Simulation summary

HSE06+D3(BJ) gives ZrTe$_{2}$ (space group R$\bar{3}$m) (-0.5% isotropic strain within the (0001) plane) a density of states within about 0.2 eV of the Fermi level of 0.213 states/eV per atom, a mean Fermi velocity of 6.073 10⁵ m/s, an energy relative to the unstrained cell of 0.537 meV/atom and a mean in-plane stress, positive in tension of -0.426 GPa.
r2SCAN with HSE06 band edges gives La on Ba's site in NiAs-type BaO (space group P63/mmc) (remark: further charges may be stable) a transition level above valence band (+1/0) of 3.79 eV and a transition level below conduction band (+1/0) of 0.02 eV.
r²SCAN predicts that NbO(AsO$_{4}$) (space group Pna2$_{1}$) has an electrons per atom (filled shells, Nb 4d) of 2.5, a band centre from the valence band top (filled shells, Nb 4d) of -3.57 eV, an electrons per atom (filled shells, As 4s) of 0.5, a band centre from the valence band top (filled shells, As 4s) of -8.59 eV, an electrons per atom (filled shells, As 4p) of 1.1 and a band centre from the valence band top (filled shells, As 4p) of -4.69 eV.
MN15 predicts that Ga3PAs2 (space group I-4m2) has a theoretical band gap of 2.98 eV.
r²SCAN predicts that Sr3ZnGa3 (space group C2/m) has a resistivity times mean free path along worst axis of 43.5 ×10⁻¹⁶ Ω m².
r2SCAN+U predicts that Ba4Nb3VO12 (space group Im-3m) has a nearest neighbours (Nb–O) of 1.98 Å, a nearest neighbours (V–O) of 2.11 Å and a nearest neighbours (Ba–O) of 2.89 Å.
r²SCAN predicts that TiTaCuAu (space group P4mm) has an electrons per atom (filled shells, Au 5d) of 9.5 and a band centre from the Fermi level (filled shells, Au 5d) of -5.64 eV.
r2SCAN+rVV10 with HSE06 band edges gives R$\bar{3}$m Bi$_{2}$Se$_{3}$(0001) contacted by P$\bar{3}$m1 Sb$_{2}$Te(0001) (remark: this method failed a lab check: a barrier's change between two metals on one substrate) a hole barrier of 1.17 eV.
r2SCAN+U predicts that Ni$_{2}$HfGeO$_{6}$ (space group R3) (calculated at 300 K) has a cubic forces at classical thermal displacements percent of harmonic of 14, a four phonon percent of heat carrying phonons scattering of 3 and a tunnelling percent of conductivity of 2.
LMBJ predicts that HfZr$_{2}$S$_{6}$ (space group C2/m) has a theoretical smallest direct gap of 1.506 eV.
WC gives LaAu$_{3}$As$_{2}$ (space group C2/m) (remark: doubtful: it includes the strain energy of another functional's geometry) a formation energy of -0.42 eV/atom.
HSE gives Ca2SiSe4 (space group Ama2) a theoretical least direct gap of 3.23 eV and a theoretical band gap with spin-orbit coupling of 3.20 eV.
r2SCAN+rVV10 gives C$_{7}$H$_{5}$FeNO$_{5}$ (space group P2$_{1}$/c) a field gradient Vzz (N) of -7.06 ×10²¹ V/m², a field gradient's asymmetry (N) of 0.12, a quadrupole coupling size (N) of 3.49 MHz, a highest NQR line (N) of 2.72 MHz, a field gradient Vzz (Fe) of 13.2 ×10²¹ V/m² and a field gradient's asymmetry (Fe) of 0.82.
r²SCAN gives SrPdP$_{2}$O$_{7}$ (space group Imma) a gap slope with pressure of -36.0 meV/GPa, a theoretical gap slope with log volume of 2.36 eV, a theoretical least direct gap slope with log volume of 2.32 eV and a hydrostatic bulk modulus of 65.6 GPa.
r²SCAN gives Cu$_{3}$MnSe$_{4}$ (space group P$\bar{4}$3m) a permittivity at 633 nm (ε1) of 5.4 and a permittivity at 633 nm (ε2) of 2.8.
r²SCAN predicts that the (110) facet of Fe$_{5}$Si$_{3}$ (space group P4/mmm) has a surface energy of 1.52 J/m2.